Calculations on β-Mn₃Al₉Si with r2SCAN (remark: metallic, and in good metals electrons carry most of the heat) yield a bulk over shear modulus of 1.45, a longitudinal sound speed of 7.58 km/s, a transverse sound speed of 4.55 km/s, a mean sound speed of 5.03 km/s, a Debye temperature of 618 K and a minimum lattice thermal conductivity of 1.6 W/(m K). Calculations on cubic barium polonide [Fm-3m, No. 225] with r²SCAN+rVV10 yield a bulk over shear modulus of 1.73, a longitudinal sound speed of 2.87 km/s, a transverse sound speed of 1.64 km/s, a mean sound speed of 1.82 km/s, a Debye temperature of 152 K and a minimum lattice thermal conductivity of 0.27 W/(m K). Calculations on ZnAl2Se3S [P1] with r2SCAN yield a bulk over shear modulus of 1.64, a longitudinal sound speed of 4.62 km/s, a transverse sound speed of 2.68 km/s, a mean sound speed of 2.98 km/s, a Debye temperature of 310 K and a minimum lattice thermal conductivity of 0.68 W/(m K). With r2SCAN, we obtain for monoclinic La₂Pd₆Ge [C2/m, No. 12] (remark: metallic, and in good metals electrons carry most of the heat) a bulk over shear modulus of 3.66, a longitudinal sound speed of 4.17 km/s, a transverse sound speed of 1.86 km/s, a mean sound speed of 2.10 km/s, a Debye temperature of 235 K and a minimum lattice thermal conductivity of 0.62 W/(m K). Calculations on rhombohedral Ge₂Se₃ [R-3m, No. 166] with r²SCAN+rVV10 (remark: metallic, and in good metals electrons carry most of the heat) yield a bulk over shear modulus of 3.21, a longitudinal sound speed of 3.16 km/s, a transverse sound speed of 1.48 km/s, a mean sound speed of 1.67 km/s, a Debye temperature of 177 K and a minimum lattice thermal conductivity of 0.43 W/(m K). With r²SCAN+rVV10, we obtain for monoclinic Y₆PTe₃Se₂ [C2/m, No. 12] (remark: metallic, and in good metals electrons carry most of the heat) a bulk over shear modulus of 1.79, a longitudinal sound speed of 4.71 km/s, a transverse sound speed of 2.66 km/s, a mean sound speed of 2.96 km/s, a Debye temperature of 297 K and a minimum lattice thermal conductivity of 0.63 W/(m K). With r2SCAN, we obtain for tetragonal MgFeGe₄ [I4/mcm, No. 140] (remark: metallic, and in good metals electrons carry most of the heat) a bulk over shear modulus of 1.02, a longitudinal sound speed of 4.79 km/s, a transverse sound speed of 3.13 km/s, a mean sound speed of 3.43 km/s, a Debye temperature of 401 K and a minimum lattice thermal conductivity of 0.95 W/(m K). With r²SCAN+rVV10, we obtain for monoclinic Ba₆PN₂F₃ [C2/m, No. 12] a bulk over shear modulus of 2.60, a longitudinal sound speed of 3.51 km/s, a transverse sound speed of 1.77 km/s, a mean sound speed of 1.99 km/s, a Debye temperature of 204 K and a minimum lattice thermal conductivity of 0.47 W/(m K). Calculations on tetragonal AuSn₅P₄ [I4/mmm, No. 139] with r2SCAN (remark: metallic, and in good metals electrons carry most of the heat) yield a bulk over shear modulus of 2.10, a longitudinal sound speed of 4.30 km/s, a transverse sound speed of 2.32 km/s, a mean sound speed of 2.59 km/s, a Debye temperature of 276 K and a minimum lattice thermal conductivity of 0.64 W/(m K). Calculations on tetragonal Rh₃Cu₄ [I4/mmm, No. 139] with r2SCAN (remark: metallic, and in good metals electrons carry most of the heat) yield a bulk over shear modulus of 2.66, a longitudinal sound speed of 5.33 km/s, a transverse sound speed of 2.67 km/s, a mean sound speed of 2.99 km/s, a Debye temperature of 383 K and a minimum lattice thermal conductivity of 1.1 W/(m K). With r2SCAN, we obtain for hexagonal Zr₆RuAs₂ [P-62m, No. 189] (remark: metallic, and in good metals electrons carry most of the heat) a bulk over shear modulus of 1.98, a longitudinal sound speed of 5.43 km/s, a transverse sound speed of 2.98 km/s, a mean sound speed of 3.32 km/s, a Debye temperature of 365 K and a minimum lattice thermal conductivity of 0.86 W/(m K). Calculations on hexagonal NbMoRh₆ [P-6m2, No. 187] with r2SCAN (remark: metallic, and in good metals electrons carry most of the heat) yield a bulk over shear modulus of 1.99, a longitudinal sound speed of 6.36 km/s, a transverse sound speed of 3.49 km/s, a mean sound speed of 3.89 km/s, a Debye temperature of 478 K and a minimum lattice thermal conductivity of 1.3 W/(m K). With r²SCAN+U, we obtain for triclinic NiCrO₃ [P-1, No. 2] a bulk over shear modulus of 2.05, a longitudinal sound speed of 7.83 km/s, a transverse sound speed of 4.26 km/s, a mean sound speed of 4.75 km/s, a Debye temperature of 666 K and a minimum lattice thermal conductivity of 2.0 W/(m K). Calculations on tetragonal Y₂Bi [I4/mmm, No. 139] with r²SCAN+rVV10 (remark: metallic, and in good metals electrons carry most of the heat) yield a bulk over shear modulus of 1.69, a longitudinal sound speed of 3.70 km/s, a transverse sound speed of 2.13 km/s, a mean sound speed of 2.37 km/s, a Debye temperature of 228 K and a minimum lattice thermal conductivity of 0.47 W/(m K). Calculations on SrRhPtGa2 [P4/nmm] with r2SCAN (remark: metallic, and in good metals electrons carry most of the heat) yield a bulk over shear modulus of 3.08, a longitudinal sound speed of 4.11 km/s, a transverse sound speed of 1.96 km/s, a mean sound speed of 2.20 km/s, a Debye temperature of 244 K and a minimum lattice thermal conductivity of 0.62 W/(m K). Calculations on NiCuAl2 [P4/mmm] with r2SCAN (remark: metallic, and in good metals electrons carry most of the heat) yield a bulk over shear modulus of 2.01, a longitudinal sound speed of 6.61 km/s, a transverse sound speed of 3.61 km/s, a mean sound speed of 4.03 km/s, a Debye temperature of 520 K and a minimum lattice thermal conductivity of 1.4 W/(m K). Calculations on hexagonal La₃AlTiSe₇ [P6₃, No. 173] with r²SCAN+rVV10 yield a bulk over shear modulus of 1.96, a longitudinal sound speed of 3.94 km/s, a transverse sound speed of 2.17 km/s, a mean sound speed of 2.42 km/s, a Debye temperature of 244 K and a minimum lattice thermal conductivity of 0.53 W/(m K). With r2SCAN, we obtain for monoclinic Ag₂CuRhF₆ [P2₁/c, No. 14] a bulk over shear modulus of 7.67, a longitudinal sound speed of 4.08 km/s, a transverse sound speed of 1.36 km/s, a mean sound speed of 1.55 km/s, a Debye temperature of 197 K and a minimum lattice thermal conductivity of 0.69 W/(m K). With r2SCAN, we obtain for Y5Pt2As [I4/mcm] (remark: metallic, and in good metals electrons carry most of the heat) a bulk over shear modulus of 3.36, a longitudinal sound speed of 3.71 km/s, a transverse sound speed of 1.71 km/s, a mean sound speed of 1.93 km/s, a Debye temperature of 198 K and a minimum lattice thermal conductivity of 0.47 W/(m K). Calculations on rhombohedral CrAu₄Zn₃ [R-3m, No. 166] with r2SCAN (remark: metallic, and in good metals electrons carry most of the heat) yield a bulk over shear modulus of 5.65, a longitudinal sound speed of 3.44 km/s, a transverse sound speed of 1.30 km/s, a mean sound speed of 1.48 km/s, a Debye temperature of 175 K and a minimum lattice thermal conductivity of 0.53 W/(m K). With r²SCAN+rVV10, we obtain for monoclinic Sr₂CaMgSe₄ [P2/m, No. 10] a bulk over shear modulus of 1.61, a longitudinal sound speed of 4.71 km/s, a transverse sound speed of 2.74 km/s, a mean sound speed of 3.04 km/s, a Debye temperature of 304 K and a minimum lattice thermal conductivity of 0.64 W/(m K). Calculations on orthorhombic manganese monoantimonide [Pmma, No. 51] with r2SCAN (remark: metallic, and in good metals electrons carry most of the heat) yield a bulk over shear modulus of 1.62, a longitudinal sound speed of 3.47 km/s, a transverse sound speed of 2.02 km/s, a mean sound speed of 2.24 km/s, a Debye temperature of 238 K and a minimum lattice thermal conductivity of 0.53 W/(m K). Calculations on hexagonal La₃RhAl₃Si₂ [P-62m, No. 189] with r2SCAN (remark: metallic, and in good metals electrons carry most of the heat) yield a bulk over shear modulus of 1.76, a longitudinal sound speed of 5.09 km/s, a transverse sound speed of 2.90 km/s, a mean sound speed of 3.22 km/s, a Debye temperature of 341 K and a minimum lattice thermal conductivity of 0.77 W/(m K). With r2SCAN, we obtain for tetragonal Pd₂AuGa [P4/mmm, No. 123] (remark: metallic, and in good metals electrons carry most of the heat) a bulk over shear modulus of 3.78, a longitudinal sound speed of 4.13 km/s, a transverse sound speed of 1.83 km/s, a mean sound speed of 2.06 km/s, a Debye temperature of 247 K and a minimum lattice thermal conductivity of 0.70 W/(m K).